Calculated properties

We ran optB88-vdW on rock-salt RbI and found that its TO phonon at Γ is 81.1 cm⁻¹. Experimentally, it has a zone-centre TO phonon of 74.3 cm⁻¹ (table mostly at 300 K).